K3ZnH5 (I4/mcm) by HSE -> computed energy band gap 4.81 eV